Simulation summary

r²SCAN+rVV10 predicts that monoclinic RbWMo₂S₃ [P2₁/m] has a shear modulus of 23 GPa and an elastic modulus of 59 GPa.

r²SCAN+rVV10 predicts that monoclinic InSCl [P2₁/m] has a largest principal effective mass of holes of 4.14 m_0, a vertical energy spacing from the valence band edge to the next band below of 0.37 eV, a smallest splitting between the lowest and next conduction bands near the conduction band minimum of 0.38 eV, a smallest separation ΔE_min to the next band for near-edge hole states of 0.31 eV, an electron effective mass along the lightest in-plane direction of 0.29 m_0 and a conduction-band effective mass ratio in the layer plane (heaviest to lightest direction) of 1.0.